AgTeO4 [No. 15]; DFT-r2SCAN; net moment 0.00 μB/formula unit
Ni5CoSi3 [No. 38]; DFT-r2SCAN (remark: the magnetic order is undecided); net moment 0.86 μB/formula unit
OsZrGe [No. 189]; DFT-r2SCAN; net moment 0.00 μB/formula unit
Co4VSc3 [No. 166]; DFT-PBEsol (remark: another spin order may be lower); net moment 2.05 μB/formula unit
Ca2FeNbO6 [R3]; r²SCAN+U; net moment 0.00 μB/formula unit
BiRbCl4 [No. 13]; r²SCAN+rVV10; net moment 0.00 μB/formula unit
Ti3ZnN2 [No. 194]; DFT-r2SCAN; net moment 0.00 μB/formula unit
K3MoP2O8 [No. 164]; r²SCAN+U; net moment 0.00 μB/formula unit
Cu7Cr [No. 225]; r²SCAN+rVV10; net moment 4.24 μB/formula unit
La2MgZrO6 [P21/c]; DFT-r2SCAN; net moment 0.00 μB/formula unit
La4Cu3Si [Pmm2]; DFT-r2SCAN; net moment 0.00 μB/formula unit
beta-SnSe; r²SCAN+rVV10; net moment 0.00 μB/formula unit